DFT results

| formula | space group | functional | result |
|---|---|---|---|
| CuMn4GaSe8 | F-43m | DFT (r2SCAN) | field gradient Vzz (Cu) 0.00 ×10²¹ V/m²; field gradient Vzz (Mn) 0.50 ×10²¹ V/m²; field gradient's asymmetry (Mn) 0.00; quadrupole coupling size (Mn) 3.98 MHz; highest NQR line (Mn) 1.19 MHz; field gradient Vzz (Ga) 0.00 ×10²¹ V/m² |
| AuSn4SeS2 | P2/m | DFT (r2SCAN) | elastic constant (C11) 94.7 GPa; elastic constant (C12) 36.7 GPa; elastic constant (C13) 57.9 GPa; elastic constant (C22) 82.1 GPa; elastic constant (C23) 43.6 GPa; elastic constant (C33) 82.3 GPa |